LaSbO2Cl2 (Cm, #8) by HSE06 → calculated E_g^dir 4.26 eV
CsNaI2 (P4/nmm, #129) by HSE06 → calculated E_g^dir 4.53 eV, density 3.45 g cm⁻³, energy relative to competing phases 41 meV/atom
SrCaTc2O6 (Pmc2_1, #26) by r2SCAN → calculated E_g^dir 1.41 eV
Na3MgSbO5 (C2/m) by HSE06 → calculated E_g^dir 4.63 eV
CsHgBrCl2 (P3221) by HSE06 → calculated E_g^dir 2.71 eV
Na2ZnS2 (Ibam, #72) by HSE06 → calculated E_g^dir 3.57 eV
Cr5F13 (P2_1/m, #11) by r2SCAN+U → calculated E_g^dir 1.81 eV
cadmium borohydride (P-4n2, #118) by HSE06 → calculated E_g^dir 5.26 eV
Na2RhH5 (P4/mmm, #123) by r2SCAN → calculated E_g^dir 0.98 eV
CsTaSe5 (C222_1, #20), spin-unpolarized by r2SCAN+rVV10 → calculated E_g^dir 1.37 eV
Cs2KYCl6 (Fm-3m) by HSE06 → calculated E_g^dir 6.52 eV
lutetium oxyfluoride (P4/nmm, #129) by r2SCAN+rVV10 → calculated E_g^dir 5.13 eV